First-principles data

Formula  Space group  Functional  Result
Sr2AuGe  P4/mmm, No. 123  DFT-r2SCAN  calculated SOC-corrected band gap 0.00 eV
Sr8In3  P-1, No. 2  DFT-r2SCAN  total magnetic moment per atom 0.00 μ_B/atom